According to PET-OMAD-S (machine-learned potential), ScInAlN$_3$ (P$\bar{3}$m1) has a volume of the unit cell of 127.8 Å³ and a number of atoms in the cell of 12. According to HSEsol, Ge$_{38}$Sb$_7$PI$_8$ (R3) has a unit-cell volume (hexagonal axes, Z = 3) of 3758 Å³. According to r2SCAN+rVV10, CuO (P6$_3$/mmc) has a cell volume V (Z = 6) of 145.6 Å³. According to MACE-MPA-0 (machine-learned potential), YCoZn$_4$ (F$\bar{4}$3m) has a conventional cell volume of 370.3 Å³, a number of formula units Z of 4 and a volume per atom of 15.43 Å³.